BiGe2Sc6Se3 (C2/m) / r2SCAN meta-GGA / imaginary dielectric function ε_2 (interband only) at 3 eV: 11 / imaginary dielectric function ε_2 (interband only) at 5 eV: 8.3